First-principles data

According to r²SCAN+rVV10 shifted to the HSE06 gap, C18H16N2O2 (P-1) has a photon energy at which the direct absorption coefficient reaches 1 μm⁻¹ of 3.03 eV, a calculated E_onset − E_g of 0.05 eV, a photon energy at which the direct absorption coefficient reaches 10 μm⁻¹ of 3.38 eV, an absorption coefficient at 589 nm from direct transitions of 0.00 per μm and a limiting efficiency of a 0.5-micrometre-thick solar cell based on the direct absorption spectrum of 3.9 %.
At the r²SCAN+rVV10 level, a Ti3Al(10-10) (P63/mmc)/NbC(100) (Fm-3m) junction shows a work per unit area to separate the interface into two free surfaces of 3.32 J m⁻², a shortest film–substrate distance of 2.07 Å and a work function of Ti3Al minus that of NbC of -0.13 eV.
At the r²SCAN level, TiV2C3 (Immm) (spin-orbit: if heavy) shows an ω_log (r2SCAN, with any SOC correction) of 30.9 meV, an intrinsic London penetration depth from r²SCAN, with any correction for spin-orbit coupling of 50 nm, a clean-limit coherence length (r2SCAN, with any SOC correction) of 42 nm, a superconducting gap variation across the Fermi surface (r2SCAN, SOC-corrected where applicable) of 71 % and an electron–phonon coupling constant times mean square phonon energy (r2SCAN, including any spin–orbit correction) of 1262 meV².
At the PET-OMat-S (machine-learned potential) level, In2Al2AsSb3 (Fmm2) shows a heat of formation of -0.16 eV atom⁻¹.
According to revTPSS, La2AgPb intermetallic (Fm-3m) (remark: doubtful: it includes the strain energy of another functional's geometry) has a heat of formation of -0.43 eV atom⁻¹.
At the r²SCAN level, Sc2CuAl9 (P4/mmm) shows a R(450 nm) of 66 %, a R(550 nm) of 69 %, a R(633 nm) of 69 % and a R(650 nm) of 69 %.
At the r²SCAN+rVV10 level, moctezumite (UPbTe2O8) shows a ΔE_hull of 0.0 meV per atom, a crystal binding energy relative to isolated atoms of 5.02 eV atom⁻¹, a crystal density of 7.45 g/cm3 and a formation enthalpy with spin-orbit coupling of -1.917 eV atom⁻¹. In experiments on it, the density is 7.25 g/cm³ (moctezumite, X-ray).
At the GGA-PBEsol level, Ca4AsSbO (I4mm) shows a C13 of 27.80 GPa, a C33 of 86.92 GPa, a C44 of 33.55 GPa, a Poisson's ratio from the Hill-averaged bulk and shear moduli of 0.218, a polycrystalline longitudinal elastic wave velocity v_l of 5.260 km s⁻¹ and a transverse elastic wave velocity in the polycrystal of 3.160 km s⁻¹.